Q: What does evGW0@r2SCAN give for magnesium metastannate (Cmcm, #63)?
A: The median optical transition energy E_med is 11.72 eV.

Q: What does MS1 give for chalcopyrite magnesium germanium diphosphide?
A: The median optical transition energy E_med is 4.954 eV.

Task: estimate the DFT-r2SCAN result for PbZn5S4Te2 (R3, #146).
Answer: median optical transition energy E_med 5.334 eV

Task: estimate the DFT-PBEsol result for InBiV2O8 (I-4) (1 + 1 superlattice).
Answer: median optical transition energy E_med 5.520 eV and hole effective mass m_h* harmonically averaged over directions 2.408 m_e

Task: estimate the evGW0@r2SCAN result for Al2SeSBrCl (Pm, #6) (1/1 superlattice).
Answer: median optical transition energy E_med 9.710 eV

Task: estimate the DFT-PBEsol result for double perovskite Sr2AlTaO6 (Fm-3m).
Answer: median optical transition energy E_med 8.699 eV

Q: What does G0W0+BSE give for H4PdO2I2 (Pmna, #53) (at a pressure of 2.5 GPa)?
A: The median optical transition energy E_med is 3.877 eV.

Task: estimate the r2SCAN+D3(BJ) result for C5N4 (R3c, #161) (+3% (11-20) biaxial strain, out-of-plane dimension fixed).
Answer: median optical transition energy E_med 8.574 eV